Simulation summary

HSE06 + spin-orbit coupling predicts that p-type carriers in Sr3LaP3 (P213, #198) has a highest power factor over relaxation time (with a coefficient of at least 100 microvolt per K, 300 K) of 5.9 ×10¹⁰ W/(m K² s).

r2SCAN + spin-orbit coupling gives holes in Sr3In5 (Cmcm) (remark: The undoped crystal's own electrons and holes change the coefficient by 10 μV/K or more up to 10²¹ per cm³ at 300 K, up to 10²¹ at 600 K and up to 10²¹ at 900 K, and the second set's often at heavier doping and lower temperature too. Those values hang on the overlap, and on giving electrons and holes the same relaxation time. r2SCAN can close a real gap. HSE06 gives these bands no gap) a highest power factor over relaxation time (300 K) of 0.39 ×10¹⁰ W/(m K² s), a highest power factor over relaxation time (600 K) of 2.1 ×10¹⁰ W/(m K² s) and a highest power factor over relaxation time (900 K) of 5.1 ×10¹⁰ W/(m K² s).

r2SCAN + spin-orbit coupling predicts that p-type carriers in Ca2CdAs2 (Cmc21, #36) has a highest power factor over relaxation time (with a coefficient of at least 100 microvolt per K, 300 K) of 4.4 ×10¹⁰ W/(m K² s) and a highest power factor over relaxation time (with a coefficient of at least 100 microvolt per K, 600 K) of 16 ×10¹⁰ W/(m K² s).

r2SCAN + spin-orbit coupling predicts that n-type conduction in double perovskite NaBa2IO6 has a highest power factor over relaxation time (300 K) of 2.9 ×10¹⁰ W/(m K² s), a highest power factor over relaxation time (600 K) of 8.0 ×10¹⁰ W/(m K² s) and a highest power factor over relaxation time (900 K) of 14 ×10¹⁰ W/(m K² s).

HSE06 + spin-orbit coupling predicts that p-type carriers in YGaF6 (Fm-3m, #225) has a highest power factor over relaxation time (300 K) of 33 ×10¹⁰ W/(m K² s), a highest power factor over relaxation time (600 K) of 46 ×10¹⁰ W/(m K² s) and a highest power factor over relaxation time (900 K) of 49 ×10¹⁰ W/(m K² s).

HSE06 + spin-orbit coupling predicts that n-type conduction in CdBe4Te5 (I-4m2, #119) has a highest power factor over relaxation time (300 K) of 11 ×10¹⁰ W/(m K² s), a highest power factor over relaxation time (600 K) of 31 ×10¹⁰ W/(m K² s) and a highest power factor over relaxation time (900 K) of 52 ×10¹⁰ W/(m K² s).

HSE06 + spin-orbit coupling gives n-type conduction in Hf3GeO8 (I-42m, #121) a highest power factor over relaxation time (300 K) of 26 ×10¹⁰ W/(m K² s), a highest power factor over relaxation time (600 K) of 52 ×10¹⁰ W/(m K² s) and a highest power factor over relaxation time (900 K) of 60 ×10¹⁰ W/(m K² s).

r2SCAN + spin-orbit coupling gives p-type carriers in LaAlH6 (R-3m, #166) a highest power factor over relaxation time (300 K) of 17 ×10¹⁰ W/(m K² s), a highest power factor over relaxation time (600 K) of 47 ×10¹⁰ W/(m K² s) and a highest power factor over relaxation time (900 K) of 85 ×10¹⁰ W/(m K² s).

HSE06 + spin-orbit coupling gives holes in IrBi2 (P21/c) a highest power factor over relaxation time (300 K) of 19 ×10¹⁰ W/(m K² s), a highest power factor over relaxation time (600 K) of 50 ×10¹⁰ W/(m K² s) and a highest power factor over relaxation time (900 K) of 71 ×10¹⁰ W/(m K² s).

HSE06 + spin-orbit coupling gives n-type conduction in BaCaAs2 (P-62m, #189) a highest power factor over relaxation time (300 K) of 25 ×10¹⁰ W/(m K² s), a highest power factor over relaxation time (600 K) of 46 ×10¹⁰ W/(m K² s) and a highest power factor over relaxation time (900 K) of 60 ×10¹⁰ W/(m K² s).

r2SCAN + spin-orbit coupling gives holes in orthorhombic NaTaO3 (Pnma) a highest power factor over relaxation time (300 K) of 32 ×10¹⁰ W/(m K² s), a highest power factor over relaxation time (600 K) of 56 ×10¹⁰ W/(m K² s) and a highest power factor over relaxation time (900 K) of 67 ×10¹⁰ W/(m K² s).

r2SCAN + spin-orbit coupling gives electrons in Zn2GeF6 (P-31m) a highest power factor over relaxation time (300 K) of 3.3 ×10¹⁰ W/(m K² s), a highest power factor over relaxation time (600 K) of 9.1 ×10¹⁰ W/(m K² s) and a highest power factor over relaxation time (900 K) of 18 ×10¹⁰ W/(m K² s).